Computed values

Calculations on Mg3Hf2TiIr3Ga3 (space group Imm2) (+3.6% biaxial strain in the (001) plane, other dimensions held) with DFT (PBEsol) (remark: doubtful) yield a one-third of the trace of the high-frequency dielectric tensor of 21.93 and a mean long-wavelength refractive index of 4.683.
With DFT (r2SCAN), we obtain for Cs3Rb3H3Br2Cl (space group Cm) a one-third of the trace of the high-frequency dielectric tensor of 2.547 and a mean long-wavelength refractive index of 1.596.
With DFT (PBEsol), we obtain for ZnMg3Se3Te (space group Cm) a one-third of the trace of the high-frequency dielectric tensor of 5.665 and a mean long-wavelength refractive index of 2.380.
Calculations on HfTlRbF6 (space group P312) (on the lattice of CsTlHfF6) with DFT (r2SCAN) yield a one-third of the trace of the high-frequency dielectric tensor of 2.022, a mean long-wavelength refractive index of 1.422 and a signed birefringence (nε − nω) of -0.080.
With BLYP, we obtain for MgK2GeO4 (space group I-4) a one-third of the trace of the high-frequency dielectric tensor of 2.730, a mean long-wavelength refractive index of 1.652 and a signed birefringence (nε − nω) of -0.012.
With DFT (PBEsol), we obtain for Zn3AsBr2Cl (space group Pm) (remark: doubtful) a one-third of the trace of the high-frequency dielectric tensor of 5.110 and a mean long-wavelength refractive index of 2.260.
With AM05, we obtain for SnHgCl6 (space group R-3) a one-third of the trace of the high-frequency dielectric tensor of 4.608 and a mean long-wavelength refractive index of 2.147.
Calculations on Hf2CdMgO6 (space group Amm2) with r²SCAN+D3(BJ) yield a one-third of the trace of the high-frequency dielectric tensor of 4.339 and a mean long-wavelength refractive index of 2.083.
Calculations on HfKRbCl6 (space group I-4) with HLE16 yield a one-third of the trace of the high-frequency dielectric tensor of 2.440, a mean long-wavelength refractive index of 1.562 and a signed birefringence (nε − nω) of -0.001.
Calculations on Zn2PtO4 (space group Cmmm) with DFT (r2SCAN) yield a one-third of the trace of the high-frequency dielectric tensor of 4.978 and a mean long-wavelength refractive index of 2.231.
With r²SCAN+D3(BJ)-ATM, we obtain for Mg3BeS4 (space group Cm) a one-third of the trace of the high-frequency dielectric tensor of 4.048 and a mean long-wavelength refractive index of 2.012.
With AM05, we obtain for Ba2AlNbO6 (barium aluminum niobate) (space group Fm-3m) a one-third of the trace of the high-frequency dielectric tensor of 4.982, a mean long-wavelength refractive index of 2.232 and a signed birefringence (nε − nω) of 0.000.
Calculations on Al5As4Sb (space group I-4m2) with DFT (PBEsol) (remark: doubtful) yield a one-third of the trace of the high-frequency dielectric tensor of 10.20 and a mean long-wavelength refractive index of 3.194.
With DFT (PBEsol), we obtain for SnAl2Se (space group I-42d) (remark: doubtful) a one-third of the trace of the high-frequency dielectric tensor of 13.68, an average lattice thermal conductivity at room temperature of 9.657 W/mK, a lattice thermal conductivity κ⊥ (normal to c) at room temperature of 10.14 W/mK, a κph ∥ c at room temperature of 8.692 W/mK, a direction-averaged lattice contribution to the thermal conductivity at room temperature with every element isotopically pure of 9.957 W/mK and a mean long-wavelength refractive index of 3.699.
Calculations on Ca2Zn2AsS2Cl (space group Imm2) with DFT (PBEsol) (remark: doubtful) yield a one-third of the trace of the high-frequency dielectric tensor of 8.518 and a mean long-wavelength refractive index of 2.918.
Calculations on KRb2Nb3O9 (space group P3m1) with DFT (PBEsol) yield a one-third of the trace of the high-frequency dielectric tensor of 5.454, an average lattice thermal conductivity at room temperature of 6.082 W/mK, a lattice thermal conductivity κ⊥ (normal to c) at room temperature of 6.312 W/mK, a κph ∥ c at room temperature of 5.622 W/mK, a direction-averaged lattice contribution to the thermal conductivity at room temperature with every element isotopically pure of 6.105 W/mK and a mean long-wavelength refractive index of 2.336.